DFT results

Crystal; Space group; Theory; Result
KHAs₂O₆; P2₁/c; r2SCAN meta-GGA; "modulus of the hydrogen nuclear quadrupole coupling e²Qq/h 0.210 MHz; H NQR frequency ν_NQR (highest line) 0.164 MHz"
calcium pyrotantalate; C2/m; r2SCAN meta-GGA; "high-frequency edge of the phonon DOS 951 1/cm; frequency of the highest longitudinal optical (LO) mode at the Γ point 950 1/cm; phonon band center 356 1/cm; θ_D (from mean phonon frequency) 683 K; largest gap in the phonon spectrum 144 1/cm; E_ZPE 66.2 meV atom⁻¹"